Computed values

Compound; Symmetry; Case; Functional; Remark; Result
NiAuIn; Imma; +1% uniaxial strain along [010]; OFR2; -; V/N 18.1 A^3/atom
amorphous Ge–Te–Se (39 at.% Ge, 33 at.% Te and 28 at.% Se); -; -; r²SCAN+rVV10; a learned potential made the glass; density 5.03 g/cm³